DFT results

InAsS3Se (P1)
functional: PBEsol
cell volume V (Z = 1): 155.0 Å³
volume per atom: 25.83 Å³

B2 RuAl (Pm-3m)
functional: PET-MAD-S 1.6 (machine-learned potential)
conventional cell volume (Z = 1): 26.48 Å³
volume per atom: 13.24 Å³

Mo4TaN4 (I4/m)
functional: PBEsol
unit-cell volume: 191.2 Å³
number of atoms in the cell: 18
volume per atom: 10.62 Å³

Sr2NbO4 (I4/mmm)
functional: r2SCAN+D3(BJ)
conventional cell volume (Z = 2): 202.2 Å³

Sr5Cu12GeSi6Se24 (C2)
functional: r2SCANh
cell volume (Z = 2): 2251 Å³

W2S5 (P3m1)
functional: r2SCAN+rVV10
volume of the unit cell (Z = 2): 261.4 Å³

LiYTe2 (P3m1)
functional: HSE06
cell volume: 124.9 Å³
number of formula units Z: 1

PdNiIn2 (P21/m)
functional: SevenNet-l3i5 (machine-learned potential)
cell volume V (8 atoms): 141.7 Å³
volume per atom: 17.71 Å³